Simulation summary

Q: What does PBEsol give for perovskite LuCrO₃ (remark: not the ground state)?
A: The unit cell volume is 209.0 Å³ and the number of formula units Z is 4.

Task: estimate the PBE result for Ba1 Hf2 O6 Sr1 in Fm-3m, No. 225.
Answer: cell volume V 586.7 Å³ and number of atoms in the cell 40

Q: What does r2SCAN give for Na4CoS4 in P-421c?
A: The cell volume V (18 atoms) is 398.3 Å³ and the volume per atom is 22.13 Å³.

Task: estimate the PBEsol result for Ta2Mn in P21/m.
Answer: cell volume 91.74 Å³ and number of formula units Z 2

Q: What does PBEsol give for Ca4 Se1 Te3 in Pm-3m, No. 221?
A: The volume of the conventional unit cell (8 atoms) is 239.1 Å³ and the volume per atom is 29.89 Å³.

Q: What does r2SCAN+rVV10 give for Li5Tl2Pb4 in Immm?
A: The unit cell volume (22 atoms) is 491.7 Å³ and the volume per atom is 22.35 Å³.

Task: estimate the PET-OMat-S (machine-learned potential) result for Fe1 Pt1 Rh1 in I4mm, No. 107 (remark: not the ground state).
Answer: volume of the conventional unit cell 79.79 Å³ and number of formula units Z 2

Task: estimate the r2SCAN+rVV10 result for C1 F6 N1 S3 Sb1 in P-1, No. 2.
Answer: cell volume 367.0 Å³ and number of formula units Z 2

Task: estimate the r2SCAN result for Fe1 Hf1 Mn1 Ti1 in F-43m, No. 216.
Answer: unit cell volume 251.5 Å³ and number of formula units Z 4

Q: What does PET-OMAD-S (machine-learned potential) give for H6 Pb2 Zn1 in I4/mmm, No. 139?
A: The unit cell volume is 196.8 Å³, the number of formula units Z is 2 and the volume per atom is 10.93 Å³.

Q: What does HSE06 give for Cu1 Se3 Tl1 Zr1 in Cmcm, No. 63?
A: The volume of the conventional unit cell is 582.0 Å³, the number of formula units Z is 4 and the volume per atom is 24.25 Å³.

Q: What does r2SCAN give for Ba1 Ge2 O4 in P-1, No. 2?
A: The conventional cell volume is 260.3 Å³ and the number of atoms in the cell is 14.